Simulation summary

compound & symmetry & theory & result & measured \\
\hline
Sn$_{2}$Rb$_{2}$O$_{3}$ & R$\bar{3}$m & r2SCAN+rVV10 & G 24 GPa; Young's modulus (Y) 59 GPa & - \\
PtRu$_{2}$ & I4/mmm & r2SCAN meta-GGA & G 178 GPa; Young's modulus (Y) 446 GPa; Poisson's ratio 0.26; D$_{calc}$ 15.6 g cm⁻³; bulk modulus under hydrostatic loading 306 GPa; universal anisotropy factor A$_{U}$ 0.23 & - \\
LaP$_{7}$ & P2$_{1}$/c & r2SCAN meta-GGA & G 41.1 GPa; Young's modulus (Y) 100 GPa; Poisson's ratio 0.22; D$_{calc}$ 3.57 g cm⁻³; bulk modulus under hydrostatic loading 59.9 GPa; universal anisotropy factor A$_{U}$ 0.06 & density = 3.67 g/cm³ (single crystal, X-ray diffraction) \\
GaRbCs$_{2}$OS$_{2}$ & P2$_{1}$/c & r2SCAN meta-GGA & G 7 GPa; Young's modulus (Y) 18 GPa & - \\